Computed values

formula  space group  theory  result
LaIrGe  P4/nmm  HSE06  unit-cell volume (Z = 2) 134.4 Å³; volume per atom 22.40 Å³
Ba₁₆ThTi₇Se₃₂  Cm  HSEsol  unit-cell volume (Z = 2) 3492 Å³
CaAl2SiGeO8  P3  rigid-ion Morse (force field)  unit-cell volume (13 atoms) 167.6 Å³; volume per atom 12.89 Å³
B₂NP  P6̄m2  PBE+D3(BJ)  unit-cell volume 48.49 Å³; number of formula units Z 1
Mg2Ni4AsP3  Amm2  LDA  unit-cell volume 266.4 Å³; number of formula units Z 2
Ti6Nb2Se  P-62m  r²SCAN+rVV10  unit-cell volume 153.8 Å³; number of atoms in the cell 9
LiIn₂NbO₆  R3  r²SCAN+rVV10  unit-cell volume (hexagonal axes, Z = 3) 354.6 Å³
Sr₂MnAsO₆  I4/m  r²SCAN+U  unit-cell volume 229.6 Å³; number of formula units Z 2
Rb₄Au₇Sn₂  R3̄m  r2SCAN  unit-cell volume (hexagonal axes) 1189 Å³; number of formula units Z 3
Ga₄V₂O₉  P3̄c1  r²SCAN+U  unit-cell volume 295.8 Å³; number of atoms in the cell 30
Cs2NaP3O9  P213  r2SCAN  unit-cell volume (60 atoms) 1060 Å³; volume per atom 17.66 Å³
ordered SnS₀.₂₅Se₀.₇₅  C2/m  optB86b-vdW  unit-cell volume 422.5 Å³; number of atoms in the cell 16; volume per atom 26.41 Å³
TiIrAl3  P3m1  r²SCAN-L  unit-cell volume 84.33 Å³; number of atoms in the cell 5
NdFe₄Ga₈  I4/mmm  PBE  unit-cell volume (26 atoms) 393.6 Å³
ZrTa₇C₄  P3m1  HSE06  unit-cell volume 168.9 Å³; number of formula units Z 1
SnCdS2  P-3m1  PET-MAD-S 1.6 (machine-learned potential)  unit-cell volume (4 atoms) 90.53 Å³; volume per atom 22.63 Å³
Ag7Al  Fm-3m  PET-OMAD-S (machine-learned potential)  unit-cell volume (Z = 4) 526.1 Å³
TaNi6Sn  P4/mmm  MACE-MPA-0 (machine-learned potential)  unit-cell volume 101.0 Å³; number of atoms in the cell 8
bracewellite (HCrO₂)  -  MACE-MPA-0 (machine-learned potential)  unit-cell volume 134.3 Å³; number of formula units Z 4; volume per atom 8.393 Å³
Y4SeS5  P-1  PBEsol  unit-cell volume 256.0 Å³; number of atoms in the cell 10
AuAl  P2₁/m  PBEsol  unit-cell volume (Z = 4) 134.7 Å³
NbCu₂  I4/mmm  optB88-vdW  unit-cell volume 84.06 Å³; number of formula units Z 2
Ho₂Co₁₂P₇  P6̄  r2SCAN  unit-cell volume 246.1 Å³; number of atoms in the cell 21
WMo₂Si₆  Fmmm  SevenNet-0 (machine-learned potential)  unit-cell volume 491.6 Å³; number of atoms in the cell 36
TaIr  P4/mmm  HSE12s  unit-cell volume 31.30 Å³; number of formula units Z 1
InSn  C2/m  WC  unit-cell volume 106.0 Å³; number of formula units Z 2
Nb₂AgC  P6₃/mmc  PBEsol  unit-cell volume 118.3 Å³; number of formula units Z 2
Sc₂TiFeO₆  Amm2  r2SCAN  unit-cell volume (20 atoms) 329.9 Å³
Sc₂TiN₃  I4/mmm  r²SCAN+D3(BJ)  unit-cell volume (Z = 2) 126.4 Å³; volume per atom 10.53 Å³
LuYTa₂O₈  C2  r2SCAN  unit-cell volume 290.2 Å³; number of formula units Z 2
SrCd₂P₂  P3̄m1  HSEsol  unit-cell volume 116.0 Å³; number of atoms in the cell 5
Ta₂WN₃  R32  PBEsol  unit-cell volume (hexagonal axes, 18 atoms) 188.1 Å³